First-principles data

trigonal RbTlNpBr₆ (space group P3̄1c, No. 163) was studied in r²SCAN+U, where its V_zz at the Br nucleus equals 13.0 ×10²¹ V/m², its (V_xx − V_yy)/V_zz at the Br site equals 0.40, its absolute value of the nuclear quadrupole coupling constant of bromine equals 96.7 MHz and its highest Br NQR frequency equals 49.6 MHz.
monoclinic NiAu₂GaO₆ (space group C2/c, No. 15) (temp. 300 K) was studied in r²SCAN+U, where its κ_lat equals 12 W/(m K), its κ_lat without phonon-isotope scattering equals 12 W/(m K), its lattice thermal conductivity at a crystallite size of 100 nm equals 6.8 W/(m K), its phonon thermal diffusivity equals 4.5 mm²/s, its isochoric heat capacity Cv equals 2.76 MJ/(m³ K) and its specific-heat-weighted anharmonic phonon linewidth in percent of frequency equals 1.5.
A vacancy on the Ga sublattice in tetragonal Ga₂TeSe₄ (space group I4/m, No. 87) was studied in r²SCAN+rVV10 with HSE06 band edges (remark: further charges may be stable), where its unpaired electron count at charge +1 equals 0.00, its unpaired electron count at charge 0 equals 1, its unpaired electron count at charge -1 equals 2, its unpaired electron count at charge -2 equals 1 and its unpaired electron count at charge -3 equals 0.00.
Within r2SCAN, hexagonal VIrSi (space group P6̄m2, No. 187) is found to have an E_form of -0.66 eV atom⁻¹.
Pd₃B(001) on Sr₂Ta₂O₇(010) was studied in r²SCAN+rVV10 (remark: this method failed a lab check: work of separation), where its work of separation per unit area equals 1.03 J/m2.
Within r²SCAN with HSE06 band edges, P on the Si site in forsterite (Mg₂SiO₄) (space group Pnma, No. 62) (Δμ at the growth limit of lowest defect ΔH_f) is found to have a formation energy for E_F in the middle of the band gap of -0.41 eV.
SnS2 on ZrNBr was studied in r²SCAN+rVV10 with HSE06 band edges, where its E_c(SnS₂) - E_c(ZrNBr) equals -0.505 eV.
monoclinic Ca₃Mg₇Sn₄ (space group C2/m, No. 12) was studied in HSE06, where its calculated energy gap equals 0.00 eV.
A Ca self-interstitial in orthorhombic CaSc₂O₄ (space group Cmcm, No. 63) (Δμ at the growth limit of lowest defect ΔH_f) was studied in r²SCAN with HSE06 band edges (remark: further charges may be stable), where its formation energy at the VBM for charge state +2 equals -3.38 eV and its formation energy at the VBM for charge state 0 equals 5.44 eV.
rhombohedral LiCdSeI (space group R3m, No. 160) was studied in PBEsol, where its single-crystal elastic constant C13 equals 19.09 GPa, its single-crystal elastic constant C33 equals 40.56 GPa, its single-crystal elastic constant C44 equals 6.66 GPa, its VRH Poisson's ratio equals 0.358, its polycrystalline longitudinal sound velocity equals 3.065 km/s and its S-wave velocity of the polycrystalline material equals 1.443 km/s.
cubic Sc₂V₂O₇ (space group Fd3̄m, No. 227) was studied in r²SCAN+U, where its density-of-states mass of conduction electrons equals 0.57 mₑ, its effective conduction band density of states (300 K) equals 1.1e+19 cm⁻³, its gap to the next-higher conduction band in the same spin channel equals 0.00 eV, its separation between the spin-up and spin-down conduction band minima equals 0.94 eV, its hole effective mass m_h* equals 4.0 mₑ and its valence-band density-of-states effective mass equals 7.1 mₑ.
rhombohedral Rb₃Ac₃NpSe₈ (space group R3̄m, No. 166) was studied in r²SCAN+rVV10, where its spacing between the uppermost valence band and the next one of like spin equals 0.03 eV.